{"compound": "Dy2Co3Ge5", "space_group": "C2/c", "method": "r2SCAN meta-GGA", "number of electrons in occupied 5d states per Dy atom": 2.3, "occupied Dy 5d band center relative to the Fermi level [eV]": -3.12, "number of electrons in occupied 3d states per Co atom": 8.0, "occupied Co 3d band center relative to the Fermi level [eV]": -1.81, "number of electrons in occupied 4s states per Ge atom": 1.4, "occupied Ge 4s band center relative to the Fermi level [eV]": -9.13}
{"compound": "Sr2ScS3", "space_group": "P-3m1", "method": "r2SCAN meta-GGA", "lightness in the CIE L*a*b* color space": 30, "redness (a*)": 14, "yellowness (b*)": -19, "chroma in the CIE L*a*b* colour space": 23}